Compound; observed; Method; Directionally averaged linear coefficient of thermal expansion (CTE) at room temperature [×10⁻⁶ K⁻¹]; Mode-averaged Grüneisen parameter at room temperature; Heat capacity at room temperature under constant pressure [J/(mol K)]; Entropy at 298.15 K [J/(mol K)]
theta-Al2Cu; linear thermal expansion coefficient 16.1 10⁻⁶/K, heat capacity 73.56 J/(mol K) (290 to 373 K, mean over 17-100 C); DFT (PBEsol); 14.86; 1.818; 70.92; 84.00